Calculated properties

cinnabar-type HgSe (gap: HSE06, wavelength: 589, thickness: 500) was studied in an independent-particle absorption spectrum with spin-orbit coupling (r²SCAN, with HSE06's shift), where its theoretical energy of the absorption threshold above the fundamental gap, including spin–orbit interaction equals 0.23 eV, its real part of the complex refractive index at 589 nm including spin-orbit effects equals 3.63 and its double refraction at a wavelength of 589 nm with spin-orbit effects included equals 0.399.